{"compound": "AlZnIrCa", "space_group": "C2/m", "method": "r²SCAN", "energy above hull [meV/atom]": 72, "cohesive energy [eV/atom]": 4.16, "states at Fermi level [per eV per atom]": 0.50, "unenhanced Sommerfeld coefficient [mJ/(mol K²)]": 4.68, "density [g/cm³]": 6.87, "formation energy with spin-orbit coupling [eV/atom]": -0.575}
{"compound": "Al3Pt4La2", "space_group": "Cmce", "method": "r²SCAN", "energy above hull [meV/atom]": 56, "cohesive energy [eV/atom]": 5.76, "states at Fermi level [per eV per atom]": 0.47, "unenhanced Sommerfeld coefficient [mJ/(mol K²)]": 10.08, "density [g/cm³]": 11.02, "formation energy with spin-orbit coupling [eV/atom]": -1.140}
{"compound": "BaRuIn3", "space_group": "Pm-3m", "method": "r²SCAN", "energy above hull [meV/atom]": 63, "cohesive energy [eV/atom]": 3.50, "states at Fermi level [per eV per atom]": 0.55, "unenhanced Sommerfeld coefficient [mJ/(mol K²)]": 6.55, "density [g/cm³]": 6.94}
{"compound": "Pd7Mg3", "space_group": "C2/m", "method": "r²SCAN", "energy above hull [meV/atom]": 9, "cohesive energy [eV/atom]": 3.91, "states at Fermi level [per eV per atom]": 0.59, "unenhanced Sommerfeld coefficient [mJ/(mol K²)]": 13.9, "density [g/cm³]": 8.89}
{"compound": "NpTlRbTe3", "space_group": "P21/m", "method": "r2SCAN+rVV10", "energy above hull [meV/atom]": 76, "cohesive energy [eV/atom]": 3.58, "states at Fermi level [per eV per atom]": 0.25, "unenhanced Sommerfeld coefficient [mJ/(mol K²)]": 3.54, "density [g/cm³]": 6.73, "formation energy with spin-orbit coupling [eV/atom]": -0.940}
{"compound": "Zn2Pt2Ta", "space_group": "Cmmm", "method": "r²SCAN", "energy above hull [meV/atom]": 96, "cohesive energy [eV/atom]": 4.95, "states at Fermi level [per eV per atom]": 0.31, "unenhanced Sommerfeld coefficient [mJ/(mol K²)]": 3.70, "density [g/cm³]": 15.6, "formation energy with spin-orbit coupling [eV/atom]": -0.485}
{"compound": "ScPd", "space_group": "Cmcm", "method": "r²SCAN", "energy above hull [meV/atom]": 35, "cohesive energy [eV/atom]": 4.94, "states at Fermi level [per eV per atom]": 0.67, "unenhanced Sommerfeld coefficient [mJ/(mol K²)]": 3.14, "density [g/cm³]": 6.76, "experimental value": "ScPd (CsCl type, Pm-3m): Sommerfeld coefficient = 3.68 mJ/(mol K²)"}
{"compound": "Mg2Ga2Al", "space_group": "P4/mbm", "method": "r²SCAN", "energy above hull [meV/atom]": 43, "cohesive energy [eV/atom]": 2.64, "states at Fermi level [per eV per atom]": 0.34, "unenhanced Sommerfeld coefficient [mJ/(mol K²)]": 4.05, "density [g/cm³]": 3.78}
{"compound": "MnCrP", "space_group": "Pnma", "method": "r²SCAN", "energy above hull [meV/atom]": 0.0, "cohesive energy [eV/atom]": 3.86, "states at Fermi level [per eV per atom]": 0.39, "unenhanced Sommerfeld coefficient [mJ/(mol K²)]": 2.76, "density [g/cm³]": 6.38}
{"compound": "ZnMn2N", "space_group": "C2/m", "method": "r²SCAN", "energy above hull [meV/atom]": 24, "cohesive energy [eV/atom]": 3.56, "states at Fermi level [per eV per atom]": 0.20, "unenhanced Sommerfeld coefficient [mJ/(mol K²)]": 1.88, "density [g/cm³]": 6.61}
{"compound": "GaNbRu2", "space_group": "P4/mmm", "method": "r²SCAN", "energy above hull [meV/atom]": 108, "cohesive energy [eV/atom]": 5.94, "states at Fermi level [per eV per atom]": 0.37, "unenhanced Sommerfeld coefficient [mJ/(mol K²)]": 3.52, "density [g/cm³]": 10.33}
{"compound": "NpTl2Rb3Se6", "space_group": "C2/m", "method": "r2SCAN+rVV10", "energy above hull [meV/atom]": 79, "cohesive energy [eV/atom]": 3.42, "states at Fermi level [per eV per atom]": 0.42, "unenhanced Sommerfeld coefficient [mJ/(mol K²)]": 11.9, "density [g/cm³]": 6.14, "formation energy with spin-orbit coupling [eV/atom]": -1.048}
{"compound": "InAgNi4", "space_group": "F-43m", "method": "r²SCAN", "energy above hull [meV/atom]": 128, "cohesive energy [eV/atom]": 3.93, "states at Fermi level [per eV per atom]": 0.82, "unenhanced Sommerfeld coefficient [mJ/(mol K²)]": 11.58, "density [g/cm³]": 9.66}
{"compound": "Pd8Fe2Te", "space_group": "C2/m", "method": "r²SCAN", "energy above hull [meV/atom]": 39, "cohesive energy [eV/atom]": 4.21, "states at Fermi level [per eV per atom]": 0.60, "unenhanced Sommerfeld coefficient [mJ/(mol K²)]": 15.6, "density [g/cm³]": 10.78, "formation energy with spin-orbit coupling [eV/atom]": -0.167}
{"compound": "InAuV4C2", "space_group": "P-6m2", "method": "r²SCAN", "energy above hull [meV/atom]": 57, "cohesive energy [eV/atom]": 5.41, "states at Fermi level [per eV per atom]": 0.57, "unenhanced Sommerfeld coefficient [mJ/(mol K²)]": 10.80, "density [g/cm³]": 8.77, "formation energy with spin-orbit coupling [eV/atom]": -0.451}
{"compound": "Ni3Sc4C5", "space_group": "C2/m", "method": "r²SCAN", "energy above hull [meV/atom]": 100, "cohesive energy [eV/atom]": 6.08, "states at Fermi level [per eV per atom]": 0.37, "unenhanced Sommerfeld coefficient [mJ/(mol K²)]": 10.3, "density [g/cm³]": 4.59}